Simulation summary

Crystal; Theory; Remark; Result
BeSiN₂(010)/CdTe(110) heterojunction; r2SCAN+rVV10 with HSE06 band edges; -; "VBM of the film relative to the substrate -1.65 eV; CBM of the film relative to the substrate 3.56 eV"
AlP(110)/Si₃Ge(112) [diamond structure (110)] heterojunction; r2SCAN+rVV10 with dielectric-dependent hybrid r2SCAN band edges; not checked against measurements; "VBM of the film relative to the substrate -1.54 eV; CBM of the film relative to the substrate 0.21 eV"
Fm-3m CaF2(110) on R-3c LaAlO3(10-14); r2SCAN+rVV10 with HSE06 band edges; -; "VBM of the film relative to the substrate -2.84 eV; CBM of the film relative to the substrate 1.40 eV"
P(010)/hexagonal GaN(112̄0) heterojunction; r2SCAN+rVV10 with HSE06 band edges; -; "VBM of the film relative to the substrate 2.07 eV; CBM of the film relative to the substrate -0.737 eV"
F-43m CdTe(110) on F-43m Li2AgSb(110); r2SCAN+rVV10 with HSE06 band edges; -; "VBM of the film relative to the substrate -1.74 eV; CBM of the film relative to the substrate -1.12 eV"
Ba₂PdF₆(100)/BiCuS₂(001) heterojunction; r2SCAN+rVV10 with HSE06 band edges; -; "VBM of the film relative to the substrate -1.65 eV; CBM of the film relative to the substrate 1.17 eV"
Ge(110)/AlGaAs₂(100) [zincblende (110)] heterojunction; r2SCAN+rVV10 with dielectric-dependent hybrid r2SCAN band edges; not checked against measurements; "VBM of the film relative to the substrate 1.02 eV; CBM of the film relative to the substrate -0.22 eV"
I-42d CuInTe2(110) on P-4m2 InGaSb2(100) [zincblende (110)]; r2SCAN+rVV10 with HSE06 band edges; not checked against measurements; "VBM of the film relative to the substrate -0.39 eV; CBM of the film relative to the substrate 0.33 eV"
Ga₂Se₃(010)/Ho₂O₃(110) heterojunction; r2SCAN+rVV10 with HSE06 band edges; 4f levels left out; "VBM of the film relative to the substrate 2.65 eV; CBM of the film relative to the substrate -0.83 eV"
InAs(110)/cubic SrZrO₃(110) heterojunction; r2SCAN+rVV10 with HSE06 band edges; -; "VBM of the film relative to the substrate 3.05 eV; CBM of the film relative to the substrate -1.51 eV"
La₂TiO₅(100)/SiGe(110) heterojunction, fit 2; r2SCAN+rVV10 with HSE06 band edges; -; "VBM of the film relative to the substrate -4.13 eV; CBM of the film relative to the substrate -0.0413 eV"
Na₃P(0001)/InP(111)B heterojunction; r2SCAN+rVV10 with HSE06 band edges; -; "VBM of the film relative to the substrate 0.58 eV; CBM of the film relative to the substrate 0.35 eV"
BAs(110)/ZnAl₂O₄(110) heterojunction; r2SCAN+rVV10 with HSE06 band edges; -; "VBM of the film relative to the substrate 3.69 eV; CBM of the film relative to the substrate -0.59 eV"
AlP(110)/MgAl₂O₄(110) heterojunction; r2SCAN+rVV10 with HSE06 band edges; -; "VBM of the film relative to the substrate 3.11 eV; CBM of the film relative to the substrate -1.89 eV"
I4/mmm SrO2(001) on Fm-3m LiI(110); r2SCAN+rVV10 with HSE06 band edges; -; "VBM of the film relative to the substrate -0.577 eV; CBM of the film relative to the substrate -0.837 eV"
Ta₂O₅(100)/BaNiO₃(101̄0) heterojunction; r2SCAN+rVV10 with HSE06 band edges; -; "VBM of the film relative to the substrate -0.64 eV; CBM of the film relative to the substrate 0.84 eV"
AgGaSe₂(101)/CuInSe₂(101) heterojunction; r2SCAN+rVV10; not checked against measurements; "VBM of the film relative to the substrate -0.55 eV; CBM of the film relative to the substrate 0.26 eV"
Se(101̄0)/MgTe₂(100) heterojunction; r2SCAN+rVV10 with HSE06 band edges; -; "VBM of the film relative to the substrate -0.03 eV; CBM of the film relative to the substrate -0.19 eV"
rhombohedral InSe(0001)/Sr₂SnS₄(010) heterojunction; r2SCAN+rVV10 with HSE06 band edges; -; "VBM of the film relative to the substrate -0.108 eV; CBM of the film relative to the substrate -2.57 eV"
Pnma Sb2S3(100) on Pnma LaCrO3(100); r2SCAN+rVV10 with HSE06 band edges; -; "VBM of the film relative to the substrate 0.71 eV; CBM of the film relative to the substrate -1.91 eV"
InP(110)/GaAs(110) heterojunction; r2SCAN+rVV10; -; VBM of the film relative to the substrate -0.30 eV
MgCl₂(0001)/rhombohedral Al₂O₃(0001) heterojunction; r2SCAN+rVV10 with HSE06 band edges; -; "VBM of the film relative to the substrate -1.92 eV; CBM of the film relative to the substrate -3.12 eV"
ScNbO₄(110)/GdGaO₃(100) heterojunction; r2SCAN+rVV10 with HSE06 band edges; 4f levels left out; "VBM of the film relative to the substrate 0.06 eV; CBM of the film relative to the substrate -0.63 eV"
Cs₂S₃(010)/CaGeN₂(001) heterojunction; r2SCAN+rVV10 with HSE06 band edges; -; "VBM of the film relative to the substrate -0.19 eV; CBM of the film relative to the substrate -1.78 eV"